Computed values

Calculations on Pd6In3Ti2Ga (space group Cmmm) with HSE12s yield a cell volume V of 391.8 Å³ and a number of atoms in the cell of 24.
With DFT-PBEsol, we obtain for TaW<sub>2</sub> (space group Fmmm) a unit-cell volume (Z = 4) of 194.9 Å³.
Calculations on Ga<sub>2</sub>Al<sub>2</sub>As<sub>3</sub>Sb (space group Cmm2) with hybrid DFT (HSE06) yield a conventional cell volume of 390.9 Å³ and a number of formula units Z of 2.
With PET-OMAD-S (machine-learned potential), we obtain for Ca<sub>2</sub>Al<sub>4</sub>SnGe (space group Cmmm) a volume of the unit cell (16 atoms) of 323.2 Å³.
With rSCAN, we obtain for L12 PtPd3 (space group Pm-3m) a unit cell volume (Z = 1) of 59.89 Å³.
Calculations on MgZn<sub>3</sub>Se<sub>4</sub> (space group P-43m) with DFT-PBE yield a unit-cell volume (8 atoms) of 195.3 Å³.
Calculations on FeSn<sub>4</sub> (space group I4/mmm) with DFT (r2SCAN) yield a cell volume V (Z = 2) of 228.6 Å³.
With r2SCAN+U, we obtain for RbFe<sub>2</sub>F<sub>7</sub> (space group Pmc2<sub>1</sub>) a volume of the conventional unit cell of 289.6 Å³, a number of atoms in the cell of 20 and a volume per atom of 14.48 Å³.
Calculations on PbCuAsS4 (space group C2) with SevenNet-0 (machine-learned potential) (remark: doubtful: it relaxed to a cell whose proportions differ from the given one's by over 8%) yield a conventional cell volume (42 atoms) of 1040 Å³.
With MACE-MPA-0 (machine-learned potential), we obtain for Al<sub>2</sub>Rh<sub>2</sub>Ni<sub>3</sub>Ag (space group P-4m2) a volume of the conventional unit cell (8 atoms) of 106.0 Å³.
With r2SCAN+rVV10, we obtain for Ag<sub>5</sub>Sc<sub>2</sub>Cl<sub>12</sub> (space group C2/m) a volume of the conventional unit cell (38 atoms) of 888.8 Å³.
Calculations on SrCaMn<sub>2</sub>O<sub>6</sub> (space group Pmn2<sub>1</sub>) with hybrid DFT (HSE06) yield a conventional cell volume of 210.4 Å³ and a number of atoms in the cell of 20.
With DFT (r2SCAN), we obtain for WTc<sub>3</sub>N<sub>4</sub>Cl<sub>8</sub> (space group C2) a unit cell volume (32 atoms) of 673.3 Å³.
With r2SCAN+rVV10, we obtain for K<sub>2</sub>GeO<sub>2</sub>S (space group Cmcm) a cell volume V of 431.3 Å³, a number of formula units Z of 4 and a volume per atom of 17.97 Å³.
Calculations on Ba<sub>2</sub>OsN<sub>2</sub> (space group I4/mmm) with mBEEF yield a unit-cell volume of 230.1 Å³, a number of formula units Z of 2 and a volume per atom of 23.01 Å³.
With DFT (r2SCAN), we obtain for TaCuBr2F (space group Pmmm) a unit cell volume (5 atoms) of 112.5 Å³ and a volume per atom of 22.49 Å³.
Calculations on Hg<sub>3</sub>AsS<sub>4</sub>Br (space group P6<sub>3</sub>mc) with vdW-DF3-opt2 yield a volume of the unit cell of 451.1 Å³, a number of formula units Z of 2 and a volume per atom of 25.06 Å³.
Calculations on ZrSn<sub>2</sub>Se<sub>4</sub> (space group Pbam) with r2SCAN+rVV10 yield a unit cell volume of 399.0 Å³ and a number of atoms in the cell of 14.
Calculations on RbK2TmV2O8 (space group P-3m1) with HSEsol yield a cell volume V (14 atoms) of 222.9 Å³.
Calculations on LaMnSbO<sub>6</sub> (space group P-31c) with PBE+U yield a cell volume (Z = 2) of 244.6 Å³.
Calculations on Y4GeBiTe2 (space group P2/m) with hybrid DFT (HSE06) yield a volume of the conventional unit cell (8 atoms) of 231.3 Å³ and a volume per atom of 28.91 Å³.
With WC, we obtain for Ti<sub>2</sub>Sn (space group P6<sub>3</sub>/mmc) a volume of the conventional unit cell (6 atoms) of 106.2 Å³ and a volume per atom of 17.71 Å³.
Calculations on Mg<sub>2</sub>ZrPt (space group F-43m) with DFT (r2SCAN) yield a conventional cell volume (16 atoms) of 288.8 Å³ and a volume per atom of 18.05 Å³.
With DFT-PBEsol, we obtain for In<sub>2</sub>PAs (space group P-4m2) a conventional cell volume of 108.8 Å³ and a number of formula units Z of 1.
Calculations on Al<sub>7</sub>PSb<sub>6</sub> (space group I-4m2) with PET-MAD-S 1.6+D3(BJ) (machine-learned potential) yield a unit cell volume of 774.6 Å³ and a number of formula units Z of 2.
Calculations on Ca<sub>2</sub>Mg(BO<sub>3</sub>)<sub>2</sub> (space group C2/m) with DFT (r2SCAN) yield a volume of the unit cell of 227.3 Å³ and a number of formula units Z of 2.
Calculations on Ge<sub>5</sub>Te<sub>6</sub> (space group R-3m) with r2SCAN+rVV10 yield a unit-cell volume (hexagonal axes) of 891.3 Å³ and a number of formula units Z of 3.
With r2SCAN+rVV10, we obtain for YPdAs (space group P63mc) a unit cell volume of 118.4 Å³ and a number of atoms in the cell of 6.
Calculations on SrCaSi (space group Pnma) with hybrid DFT (HSE06) yield a unit cell volume of 364.8 Å³, a number of formula units Z of 4 and a volume per atom of 30.40 Å³.
With r2SCAN+D3(BJ), we obtain for TiTa<sub>2</sub>NbS<sub>8</sub> (space group P2/m) a unit cell volume (Z = 1) of 231.3 Å³.
With DFT (r2SCAN), we obtain for Y<sub>8</sub>PSe<sub>3</sub>S<sub>4</sub> (space group R-3m) a unit cell volume (hexagonal axes) of 1076 Å³ and a number of atoms in the cell of 48.
Calculations on Co<sub>3</sub>InN (space group Pm-3m) with SevenNet-l3i5 (machine-learned potential) yield a unit cell volume (5 atoms) of 57.23 Å³ and a volume per atom of 11.45 Å³.